First-principles data

Q: What does r²SCAN+D3(BJ) give for CsRbKSb (F-43m)?
A: The cell volume V is 654.8 Å³, the number of atoms in the cell is 16 and the volume per atom is 40.93 Å³.

Q: What does DFT-LDA give for InGeGaTe3 (C2)?
A: The cell volume V (12 atoms) is 313.4 Å³.

Task: estimate the MS-PBEl result for CaCdMgSi2 (I-4m2).
Answer: cell volume V 216.4 Å³ and number of formula units Z 2

Q: What does PET-OMat-S (machine-learned potential) give for ZrSi7C8 (P3m1)?
A: The cell volume V is 179.2 Å³, the number of formula units Z is 1 and the volume per atom is 11.20 Å³.

Q: What does r2SCAN meta-GGA give for SrLaTiMoO6 (Pmmm)?
A: The cell volume V is 125.0 Å³ and the number of atoms in the cell is 10.

Task: estimate the GGA-PBE result for Nb7B4C4 (Immm).
Answer: cell volume V (Z = 2) 329.1 Å³

Q: What does GGA-PBEsol give for Al6AsP2Sb3 (Cm)?
A: The cell volume V (24 atoms) is 601.9 Å³ and the volume per atom is 25.08 Å³.

Task: estimate the r2SCAN meta-GGA result for Tm2Fe17C3 (R-3m).
Answer: cell volume V (hexagonal axes, 66 atoms) 813.1 Å³

Task: estimate the r2SCAN meta-GGA result for Fe2Rh (Pmma).
Answer: cell volume V 154.3 Å³ and number of atoms in the cell 12

Task: estimate the HSE06+D3(BJ) result for HfNAt (Pmmn).
Answer: cell volume V 142.6 Å³ and number of atoms in the cell 6

Q: What does r²SCAN+rVV10 give for HfTi2O6 (I41/amd)?
A: The cell volume V (Z = 4) is 438.8 Å³.

Task: estimate the GGA-PBEsol result for Ta3NbO10 (Pmm2).
Answer: cell volume V 172.9 Å³ and number of formula units Z 1

Task: estimate the MACE-MPA-0 (machine-learned potential) result for Ag5Zn3 (P2/m).
Answer: cell volume V 133.7 Å³ and number of atoms in the cell 8

Q: What does PET-OMat-S (machine-learned potential) give for As3SbSeTe5 (Cm)?
A: The cell volume V (Z = 2) is 634.3 Å³.

Q: What does GGA-PBEsol give for AlN (aluminum nitride) (P63/mmc)?
A: The cell volume V is 33.83 Å³ and the number of formula units Z is 2.

Q: What does GFN1-xTB (tight binding) give for SiGe3 (I-42d)?
A: The cell volume V is 379.6 Å³ and the number of formula units Z is 4.